{"formula": "Na-Li-Cu-Sn compound NaLi3Cu2Sn2", "sg": "P-4m2", "xc": "r2SCAN", "frequency of the softest optical mode at the Brillouin-zone center [cm^-1]": 72, "maximum zone-center phonon frequency without the nonanalytic correction [cm^-1]": 368}